According to r2SCAN meta-GGA, InAlO3 (space group P63/mmc) has a total spin moment of 0.00 μB per formula unit. According to HSE06 hybrid DFT, BiAsO4 (space group I41/a) has a net magnetisation per formula unit of 0.00 μB. At the r²SCAN+rVV10 level, rhombohedral MgAlAsSe (space group R3m, rhombohedral) shows a net magnetisation per formula unit of 0.00 μB. According to r²SCAN+rVV10, CrNb3Se8 (space group R3m) has a net magnetic moment of 0.00 μB per formula unit. At the r2SCAN meta-GGA level, hexagonal U2Os3Ir (space group P6_3/mmc, hexagonal) shows a magnetic moment per formula unit of 3.73 μB. According to r2SCAN meta-GGA, trigonal FeBe2 (space group P3m1, trigonal) (remark: the magnetic order is undecided) has a magnetic moment of 0.00 μB per formula unit. At the r²SCAN+rVV10 level, trigonal MoAgAsS (space group P-3m1, trigonal) shows a total magnetic moment of 0.00 μB per formula unit. According to rVV10, CeAl2 (space group Fd-3m) has a magnetic moment of 0.91 μB/formula unit. At the r²SCAN+U+rVV10 level, trirutile Bi2MgO6 shows a magnetic moment of 0.00 μB per formula unit. According to r2SCAN meta-GGA, orthorhombic Lu2I5Cl (space group F222, orthorhombic) has a magnetic moment per formula unit of 0.00 μB. At the r²SCAN+rVV10 level, tetragonal Cs2GeI4 (space group I4/mmm, tetragonal) shows a total magnetic moment of 0.00 μB per formula unit. At the AM05 level, tetragonal CuNi7C2 (space group P4/mmm, tetragonal) (remark: another spin order may be lower) shows a total spin moment of 1.81 μB/formula unit. At the r²SCAN+U level, trigonal InTiO3 (space group P-3, trigonal) shows a total spin moment of 0.00 μB/formula unit. According to r2SCAN meta-GGA, rhombohedral KLi2Cu3As2 (space group R-3m, rhombohedral) has a total magnetic moment of 0.00 μB per formula unit. At the r2SCAN meta-GGA level, orthorhombic YAuAl2 (space group Cmcm, orthorhombic) shows a total spin moment per formula unit of 0.00 μB. According to r²SCAN+rVV10, monoclinic Cd2In2Se5 (space group P2_1, monoclinic) has a net magnetic moment of 0.00 μB/formula unit. At the DFT (PBEsol) level, tetragonal MnFeAgAl3 (space group I4/mmm, tetragonal) (remark: another spin order may be lower) shows a total spin moment of 2.29 μB/formula unit. According to r²SCAN+rVV10, orthorhombic BaLuGaO2S2 (space group Pnma, orthorhombic) has a magnetic moment of 0.00 μB/formula unit. According to DFT (PBE), cubic NbPtAl2 (space group Fm-3m, cubic) has a total spin moment of 1.38 μB/formula unit. At the r²SCAN+rVV10 level, rhombohedral CoO2H (space group R-3m, rhombohedral) shows a magnetic moment of 0.00 μB/formula unit. According to r2SCAN meta-GGA, K2NiF4-type Eu2TiO4 has a magnetic moment of 13.91 μB/formula unit. According to WC, L12 MnPt3 has a net magnetisation per formula unit of 4.16 μB. At the r2SCAN meta-GGA level, orthorhombic Ta3V2W3 (space group Immm, orthorhombic) shows a net moment per formula unit of 0.00 μB. At the WC level, tetragonal Co3Pt2Mn (space group P4/mmm, tetragonal) (remark: another spin order may be lower) shows a net moment per formula unit of 6.86 μB.